{"formula": "Zn2GeSiP4", "sg": "I-4", "xc": "r²SCAN", "shear modulus μ [GPa]": 57.4, "E-modulus [GPa]": 142, "Poisson ratio (ν)": 0.23, "ρ [g/cc]": 3.80, "incompressibility K [GPa]": 88.9, "universal anisotropy index A^U": 0.48}
{"formula": "orthorhombic Mo1 Nb6 Ta1", "sg": "Cmmm, no. 65", "xc": "r²SCAN", "shear modulus μ [GPa]": 32.8, "E-modulus [GPa]": 93.1, "Poisson ratio (ν)": 0.42, "ρ [g/cc]": 9.80, "incompressibility K [GPa]": 188, "universal anisotropy index A^U": 2.0}
{"formula": "hexagonal Er1 In1 Pd1", "sg": "P-62m, no. 189", "xc": "r²SCAN", "shear modulus μ [GPa]": 32.2, "E-modulus [GPa]": 87.2, "Poisson ratio (ν)": 0.35, "ρ [g/cc]": 10.2, "incompressibility K [GPa]": 98.7, "universal anisotropy index A^U": 0.62}
{"formula": "Sn3B3O7F", "sg": "Pna21", "xc": "r²SCAN", "shear modulus μ [GPa]": 16.3, "E-modulus [GPa]": 40.7, "Poisson ratio (ν)": 0.25, "ρ [g/cc]": 3.91, "incompressibility K [GPa]": 26.1, "universal anisotropy index A^U": 0.54}
{"formula": "full-Heusler ScPd2Pb", "xc": "r²SCAN", "shear modulus μ [GPa]": 27.4, "E-modulus [GPa]": 76.6, "Poisson ratio (ν)": 0.40, "ρ [g/cc]": 10.6, "incompressibility K [GPa]": 122, "universal anisotropy index A^U": 3.8}
{"formula": "Zr3Sn", "sg": "Pm-3m", "xc": "r²SCAN", "shear modulus μ [GPa]": 41, "E-modulus [GPa]": 108}
{"formula": "tetragonal B2 Ni1 Ru1 Sr1", "sg": "I-4m2, no. 119", "xc": "r²SCAN", "shear modulus μ [GPa]": 64.0, "E-modulus [GPa]": 159, "Poisson ratio (ν)": 0.24, "ρ [g/cc]": 5.94, "incompressibility K [GPa]": 94.8, "universal anisotropy index A^U": 1.4}
{"formula": "tetragonal Cs3 Hg7 Pd2", "sg": "I4/mmm, no. 139", "xc": "r2SCAN+rVV10", "shear modulus μ [GPa]": 7, "E-modulus [GPa]": 19}
{"formula": "tetragonal Fe1 La2 Sn1 Y1", "sg": "P4/mmm, no. 123", "xc": "r²SCAN", "shear modulus μ [GPa]": 37.3, "E-modulus [GPa]": 91.8, "Poisson ratio (ν)": 0.23, "ρ [g/cc]": 6.52, "incompressibility K [GPa]": 57.1, "universal anisotropy index A^U": 0.07}
{"formula": "tetragonal Ge3 La2 Mg1 Rh4", "sg": "P-4m2, no. 115", "xc": "r²SCAN", "shear modulus μ [GPa]": 35.4, "E-modulus [GPa]": 97.2, "Poisson ratio (ν)": 0.37, "ρ [g/cc]": 8.21, "incompressibility K [GPa]": 127, "universal anisotropy index A^U": 0.35}
{"formula": "tetragonal Pd1 Ta1 Zn2", "sg": "P4/mmm, no. 123", "xc": "r²SCAN", "shear modulus μ [GPa]": 55.2, "E-modulus [GPa]": 149, "Poisson ratio (ν)": 0.35, "ρ [g/cc]": 11.7, "incompressibility K [GPa]": 163, "universal anisotropy index A^U": 4.7}
{"formula": "NbWIrPt", "sg": "Pmmm", "xc": "r²SCAN", "shear modulus μ [GPa]": 165, "E-modulus [GPa]": 420, "Poisson ratio (ν)": 0.27, "ρ [g/cc]": 17.8, "incompressibility K [GPa]": 302, "universal anisotropy index A^U": 0.84}